DFT results

r²SCAN run on AuIr5 (space group P4/mmm) finished: volume = 14.7 Å³ per atom
PET-OMat-S (machine-learned potential) run on MoZnN2 (space group P63mc) finished: volume = 10.7 Å³ per atom
r²SCAN+rVV10 run on Bi2SnSe (space group P21/m) finished: volume = 31.1 Å³ per atom
r²SCAN run on Al2Pd8Si (space group C2/m) finished: volume = 14.8 Å³ per atom